Calculated properties

[r²SCAN with HSE06 band edges] Ba5Bi2O10 (Cc), point defect F_O, lattice site 4a (0.45 0.42 0.37), host decomposition products as atomic reservoirs: formation energy with Fermi level at valence band top (charge +1) = -1.77 eV
[r²SCAN with HSE06 band edges] antiperovskite Ca3SnO, point defect Sn_O, optimal growth conditions for forming the defect: formation energy with Fermi level at valence band top (charge +3) = 5.96 eV, formation energy with Fermi level at valence band top (charge +2) = 5.24 eV, formation energy with Fermi level at valence band top (charge +1) = 5.12 eV
[r²SCAN+rVV10 with HSE06 band edges] Rb2Zn2AsP (P-6m2), point defect V_P, optimal growth conditions for forming the defect (remark: further charges may be stable): formation energy with Fermi level at valence band top (charge +3) = 2.26 eV, formation energy with Fermi level at valence band top (charge +2) = 1.66 eV, formation energy with Fermi level at valence band top (charge +1) = 1.56 eV, formation energy with Fermi level at valence band top (charge -1) = 4.15 eV
[r²SCAN with HSE06 band edges] 15R-zinc(II) sulfide (R3m), point defect F_S, Wyckoff 3a (0, 0, 0.58), at the chemical potential limit that most favors the defect: formation energy with Fermi level at valence band top (charge +1) = -0.68 eV, formation energy with Fermi level at valence band top (charge -1) = 4.38 eV
[r²SCAN+rVV10 with HSE06 band edges] YAgTe2 (P-421m), Sb on Te's site, in the growth that favours it most: formation energy with Fermi level at valence band top (charge 0) = 1.79 eV, formation energy with Fermi level at valence band top (charge -1) = 1.81 eV
[r²SCAN with HSE06 band edges] GaAl2P3 (Cc), point defect Al_Ga, optimal growth conditions for forming the defect: formation energy with Fermi level at valence band top (charge 0) = -0.01 eV
[r²SCAN with HSE06 band edges] Mg3WN4 (Pmn21), point defect Co_Mg, 4b site (0.25, 0.33, 0.5), under growth conditions most favorable to the defect: formation energy with Fermi level at valence band top (charge -3) = 15.05 eV
[r²SCAN with HSE06 band edges] KNaSmTaO5 (P4/nmm), point defect V_O, 8j site at (0.02, 0.02, 0.67), most favorable growth conditions for the defect (remark: further charges may be stable): formation energy with Fermi level at valence band top (charge +2) = -6.25 eV, formation energy with Fermi level at valence band top (charge +1) = -2.47 eV, formation energy with Fermi level at valence band top (charge 0) = 1.35 eV
[r²SCAN+rVV10 with HSE06 band edges] Ag2SnSeS2 (Cmc21), F on S's site, in the growth that favours it most: formation energy with Fermi level at valence band top (charge +1) = 0.36 eV, formation energy with Fermi level at valence band top (charge -1) = 2.01 eV
[r²SCAN with HSE06 band edges] Mg6ZrO8 (Fm-3m), Zr on Mg's site, in the growth that favours it most (remark: The perfect crystal gains by a distortion that a defect or a carrier set off in another calculation, so it is probably unstable at 0 K, and these numbers are for the undistorted form): formation energy with Fermi level at valence band top (charge +2) = -7.34 eV, formation energy with Fermi level at valence band top (charge +1) = -2.83 eV, formation energy with Fermi level at valence band top (charge 0) = 2.08 eV, formation energy with Fermi level at valence band top (charge -1) = 7.50 eV, formation energy with Fermi level at valence band top (charge -2) = 13.66 eV, formation energy with Fermi level at valence band top (charge -3) = 20.86 eV
[r²SCAN with HSE06 band edges] Cs2ZrF6 (caesium hexafluorozirconate) (P-3m1), point defect Sc_Zr, optimal growth conditions for forming the defect (remark: further charges may be stable): formation energy with Fermi level at valence band top (charge 0) = 0.38 eV, formation energy with Fermi level at valence band top (charge -1) = 3.90 eV
[r²SCAN with HSE06 band edges] B-niobia (C2/c), point defect Li_i, optimal growth conditions for forming the defect (remark: further charges may be stable): formation energy with Fermi level at valence band top (charge +1) = -3.24 eV
[r²SCAN with HSE06 band edges] stannite CZSiS, point defect F_S, optimal growth conditions for forming the defect: formation energy with Fermi level at valence band top (charge +1) = 0.54 eV, formation energy with Fermi level at valence band top (charge -1) = 4.01 eV, formation energy with Fermi level at valence band top (charge -2) = 7.04 eV, formation energy with Fermi level at valence band top (charge -3) = 9.66 eV
[r²SCAN+rVV10 with HSE06 band edges] ordered InAs0.25P0.75 (P-43m), point defect S_P, optimal growth conditions for forming the defect (remark: further charges may be stable): formation energy with Fermi level at valence band top (charge +1) = -0.66 eV, formation energy with Fermi level at valence band top (charge 0) = 0.47 eV
[r²SCAN with HSE06 band edges] Sr2GaSbO6 (I4/m), point defect Ga_Sr, optimal growth conditions for forming the defect (remark: further charges may be stable): formation energy with Fermi level at valence band top (charge -1) = 6.67 eV
[r²SCAN with HSE06 band edges] Cu2Al2SeS3 (C2), point defect V_Al, optimal growth conditions for forming the defect (remark: further charges may be stable): formation energy with Fermi level at valence band top (charge +1) = 3.44 eV, formation energy with Fermi level at valence band top (charge -2) = 4.18 eV, formation energy with Fermi level at valence band top (charge -3) = 6.19 eV